Computed values

crystal & space group & system & theory & remark & result \\
\hline
Ga2Y6CN & P4/mmm, no. 123 & - & HSE & - & density of states within about 0.2 eV of the Fermi level 0.245 states/eV per atom \\
Ta2CrSr3O9 & P-3m1, no. 164 & - & r²SCAN+U & - & mean Bader charge (Sr) 1.63 e; mean Bader charge (Cr) 1.85 e; mean Bader charge (Ta) 2.81 e; mean Bader charge (O) -1.37 e \\
RuY5 & C2/m, no. 12 & - & r²SCAN & - & elastic constant (C44) 26.7 GPa; elastic constant (C55) 27.2 GPa; elastic constant (C66) 25.4 GPa; elastic constant (C15) -1.5 GPa; elastic constant (C25) -6.6 GPa; elastic constant (C35) 9.4 GPa \\
C16H12N2NiO8S4 & P-1 & - & r²SCAN+rVV10 & - & field gradient Vzz (N) 2.12 ×10²¹ V/m²; field gradient's asymmetry (N) 0.16; quadrupole coupling size (N) 1.05 MHz; highest NQR line (N) 0.827 MHz; field gradient Vzz (Ni) -13.4 ×10²¹ V/m²; field gradient's asymmetry (Ni) 0.04 \\
GaYTe2 & R-3m, no. 166 & - & r²SCAN+rVV10 & - & interband ε2 (0.5 eV) 0.00; interband ε2 (0.75 eV) 0.00; interband ε2 (1 eV) 0.04; interband ε2 (1.25 eV) 0.14; interband ε2 (1.5 eV) 0.23; interband ε2 (2 eV) 3.1 \\
BiCa2SbO6 & R3, no. 146 & temperature: 600 K & r²SCAN & - & lattice thermal conductivity (a) 2.1 W/(m K); lattice thermal conductivity (b) 2.1 W/(m K); lattice thermal conductivity (c) 1.8 W/(m K) \\
InAlP2Se8 & P222 & - & r²SCAN and r²SCAN+rVV10 & signs depend on the cell's orientation & electrons' part of the Pockels coefficient (r41) -1.69 pm/V; electrons' part of the Pockels coefficient (r52) -1.68 pm/V; electrons' part of the Pockels coefficient (r63) -1.60 pm/V \\
Bi2Y2Te3S3 & Pm & - & r²SCAN+D3(BJ) & - & volume 30.1 Å³ per atom \\
PNH2F2 & P21/c, no. 14 & - & r²SCAN+rVV10 & - & electron mass (at 16° from c) 1.0 m_e; electron mass (at 16° from the normal to the bc plane) 1.5 m_e; electron mass (along b) 3.1 m_e \\
C19H15FeNO3 & P-1, no. 2 & - & r²SCAN+rVV10 & - & field gradient Vzz (N) -2.59 ×10²¹ V/m²; field gradient's asymmetry (N) 0.02; quadrupole coupling size (N) 1.28 MHz; highest NQR line (N) 0.964 MHz; field gradient Vzz (Fe) 10.6 ×10²¹ V/m²; field gradient's asymmetry (Fe) 0.21 \\
Al2InSc2N5 & C2/m, no. 12 & (001) biaxial strain, ε = +1% & HISS & - & computed smallest direct gap 3.815 eV \\
UPtNi2O8 & Cmmm, no. 65 & - & r²SCAN+U & - & sizes of spin moments (with spin-orbit coupling, Ni) 1.59 μB; net spin moment (with spin-orbit coupling) 4.03 μB per formula unit \\